{"compound": "La3SbS6", "space_group": "P21", "method": "r2SCAN+rVV10", "shear modulus μ [GPa]": 21, "E-modulus [GPa]": 55}
{"compound": "Ta4NbW4", "space_group": "I4/mmm", "method": "r²SCAN", "shear modulus μ [GPa]": 68.0, "E-modulus [GPa]": 187, "lateral contraction ratio ν": 0.37, "ρ [g/cm3]": 16.9, "bulk modulus [GPa]": 245, "universal anisotropic index": 0.15}
{"compound": "PtInGe", "space_group": "R-3m", "method": "r²SCAN", "shear modulus μ [GPa]": 24.8, "E-modulus [GPa]": 69.4, "lateral contraction ratio ν": 0.40, "ρ [g/cm3]": 10.6, "bulk modulus [GPa]": 114, "universal anisotropic index": 0.04}
{"compound": "In2NiTe4", "space_group": "P-3m1", "method": "r2SCAN+rVV10", "shear modulus μ [GPa]": 16, "E-modulus [GPa]": 40}
{"compound": "NiTe2O5", "space_group": "Pnma", "experiment": "density = 5.71 g/cm³ (single crystal)", "method": "r2SCAN+U", "shear modulus μ [GPa]": 26.8, "E-modulus [GPa]": 69.6, "lateral contraction ratio ν": 0.30, "ρ [g/cm3]": 5.68, "bulk modulus [GPa]": 56.3, "universal anisotropic index": 0.74}
{"compound": "La2O6ScY", "space_group": "P21/c", "method": "r²SCAN", "shear modulus μ [GPa]": 72.8, "E-modulus [GPa]": 189, "lateral contraction ratio ν": 0.30, "ρ [g/cm3]": 5.90, "bulk modulus [GPa]": 155, "universal anisotropic index": 0.10}
{"compound": "Ni4ZnZr", "space_group": "F-43m", "method": "r²SCAN", "shear modulus μ [GPa]": 78, "E-modulus [GPa]": 205}
{"compound": "As2BaO8Sn", "space_group": "P-3", "method": "r²SCAN", "shear modulus μ [GPa]": 32.3, "E-modulus [GPa]": 78.9, "lateral contraction ratio ν": 0.22, "ρ [g/cm3]": 5.02, "bulk modulus [GPa]": 47.0, "universal anisotropic index": 0.33}